Calculated properties

At the MACE-MPA-0+D3(BJ) (machine-learned potential) level, tetragonal sodium tantalum oxide shows an energy relative to the Fd$\bar{3}$m phase of -114.7 meV per atom.